Within r²SCAN, Sr2Ag3InSn4 (space group P-4m2) (remark: metallic, and in good metals electrons carry most of the heat) is found to have a Pugh's ratio B/G of 2.44, a longitudinal sound velocity of 3.53 km/s, a speed of sound (transverse waves) of 1.81 km/s, a mean acoustic wave velocity of 2.03 km/s, a Debye temp. of 204 K and a theoretical minimum κL of 0.45 W m⁻¹ K⁻¹.
ZnRb2Br4 (space group Pnma) was studied in r2SCAN + spin-orbit coupling, where its magnitude of the valence-band spin splitting equals 0.00 meV, its VB spin-splitting coefficient α equals 0.00 eV Å, its spin-orbit-induced spin splitting in the conduction band equals 0.00 meV and its linear spin-splitting coefficient of the conduction band equals 0.00 eV Å.